DFT results

| compound | symmetry | system | functional | remark | intrinsic resistivity at 300 K [μΩ-cm] |
|---|---|---|---|---|---|
| W5Ti3 | Pm | - | r²SCAN | - | 108 |
| Zr3Rh2In3 intermetallic | P-62m, #189 | - | r²SCAN | - | 28 |
| Zr4CN3 | R-3m, #166 | - | PBEsol | - | 14 |
| ScZrIr2 intermetallic | Cmmm, #65 | - | r²SCAN | - | 16 |
| Zr2PdCu3In2 | P-4m2 | - | r²SCAN | - | 19 |
| Sc4HfN4 | R-3m | - | r²SCAN | - | 28 |
| Zr2PtSi2 (zirconium platinum silicide) | P4/mbm, #127 | - | PBEsol | - | 91 |
| Zr4HfRu intermetallic | P4/mmm, #123 | - | PBEsol | - | 38 |
| CaZnSi (calcium zinc silicide) | Imma, #74 | - | PBEsol | - | 16 |
| Si4C3Ge | P-43m | -1.5% biaxial strain in the (001) plane | r²SCAN | doubtful | 40 |
| ScZrRuCu intermetallic | F-43m, #216 | using the ScZrRuIr cell parameters | r²SCAN | - | 19 |
| MnOs3B8 | P63/mmc | - | PBEsol | - | 16 |
| LaYIr4 intermetallic | F-43m, #216 | - | PBEsol | doubtful | 76 |
| Hf5N4 (hafnium nitride) | P-3m1, #164 | - | r²SCAN | - | 36 |
| D019 Ti3In | P63/mmc | - | PBEsol | - | 69 |
| La2Pd2Ag intermetallic | P4/mbm, #127 | - | r²SCAN | - | 55 |
| TaRh4Al5 intermetallic | P4/mmm, #123 | - | PBEsol | - | 13 |
| Cu2Ag | Cmcm | - | PBEsol | - | 3 |
| LaTe2 (lanthanum ditelluride) | Pma2, #28 | - | PBEsol+SOC | - | 44 |